DFT results

| Crystal | Symmetry | Method | per-atom electron population of the occupied Y(4d) states | Occupied Y 4d band center relative to the Fermi level [eV] | per-atom electron population of the occupied Ru(4d) states | Occupied Ru 4d band center relative to the Fermi level [eV] | per-atom electron population of the occupied Al(3p) states | Occupied Al 3p band center relative to the Fermi level [eV] |
|---|---|---|---|---|---|---|---|---|
| rhombohedral Y$_{2}$RuAl$_{3}$ | R$\bar{3}$m, rhombohedral | r2SCAN | 2.1 | -2.05 | 7.5 | -1.93 | 2.3 | -2.87 |